Calculated properties

Cs₂CeI₆ (space group Fm-3m) by r²SCAN+rVV10 -> magnetic moment per formula unit 0.00 μB
NaSbSe₂ (space group R-3m) by r²SCAN+rVV10 -> total spin moment per formula unit 0.00 μB